DFT results

AuCu2Zn (I-4m2) by DFT-LDA -> cell volume V (8 atoms) 103.0 Å³
GaAl3P3Bi (R3m) by MACE-MPA-0 (machine-learned potential) -> unit-cell volume (hexagonal axes) 560.5 Å³, number of atoms in the cell 24, volume per atom 23.36 Å³